Computed values

Formula & Space group & Theory & Result \\
\hline
IrCo3Al4 & P4/mmm & HSE06 hybrid DFT & volume of the conventional unit cell 93.64 Å³; number of atoms in the cell 8 \\
CuGaO₂ & P4mm & PBE+D3(BJ) & volume of the conventional unit cell 49.38 Å³; number of atoms in the cell 4 \\
YCdInO₄ & R3m & AM05 & volume of the conventional unit cell (hexagonal axes) 320.6 Å³; number of atoms in the cell 21 \\
Ag₂Sb₂TeSe₃ & I4/mmm & r2SCAN meta-GGA & volume of the conventional unit cell 393.8 Å³; number of formula units Z 2 \\
BaIn4Bi2 & C2/m & r2SCAN meta-GGA & volume of the conventional unit cell (Z = 2) 447.5 Å³ \\
Bi₁₂MoSb₁₁Te₃₅S & P1 & r²SCAN+rVV10 & volume of the conventional unit cell (Z = 1) 2012 Å³ \\
Ga₂Al₂P₃As & P3m1 & PET-OMat-S (machine-learned potential) & volume of the conventional unit cell 172.3 Å³; number of formula units Z 1 \\
TiSn₄ & Cmmm & r²SCAN+D3(BJ) & volume of the conventional unit cell 248.7 Å³; number of atoms in the cell 10 \\
RuPt₃ & Pm3̄m & DFT (PBEsol) & volume of the conventional unit cell 58.31 Å³; number of formula units Z 1; volume per atom 14.58 Å³ \\
Eu₂CrMnBi₄ & Imm2 & r2SCAN meta-GGA & volume of the conventional unit cell (Z = 2) 456.8 Å³; volume per atom 28.55 Å³ \\
MgInAl₂Si₂ & Pmn2₁ & DFT-LDA & volume of the conventional unit cell (Z = 2) 219.2 Å³ \\
CdHg2SeTe2 & P3m1 & r2SCAN meta-GGA & volume of the conventional unit cell 200.9 Å³; number of atoms in the cell 6 \\
Na₃BO₃ & Imm2 & DFT (PBEsol) & volume of the conventional unit cell (14 atoms) 174.6 Å³ \\
RbK4CuO2S & P4/mmm & DFT (PBEsol) & volume of the conventional unit cell (Z = 1) 239.5 Å³; volume per atom 26.61 Å³ \\
Ba₂Pt₂Ga₃Pb & P1 & r2SCAN meta-GGA & volume of the conventional unit cell (8 atoms) 200.8 Å³; volume per atom 25.10 Å³ \\
Sc₅Y₂N₇ & C2/m & DFT (PBEsol) & volume of the conventional unit cell (28 atoms) 338.8 Å³; volume per atom 12.10 Å³ \\